Calculated properties

BaSrMgAsP (Cmc2_1, #36), hole transport; r2SCAN with spin–orbit coupling; thermoelectric power at 600 K and a carrier density of 1e+18 cm⁻³ 602 uV/K; thermoelectric power at 600 K and a carrier density of 1e+19 cm⁻³ 406 uV/K; thermoelectric power at 600 K and a carrier density of 1e+20 cm⁻³ 223 uV/K; thermoelectric power at 600 K and a carrier density of 1e+21 cm⁻³ 83 uV/K
ThTa2O7 (thorium tantalum oxide) (C2/m, #12), electrons in the conduction band; HSE06 with spin–orbit coupling; thermoelectric power at 600 K and a carrier density of 1e+18 cm⁻³ -627 uV/K; thermoelectric power at 600 K and a carrier density of 1e+19 cm⁻³ -429 uV/K; thermoelectric power at 600 K and a carrier density of 1e+20 cm⁻³ -232 uV/K; thermoelectric power at 600 K and a carrier density of 1e+21 cm⁻³ -56 uV/K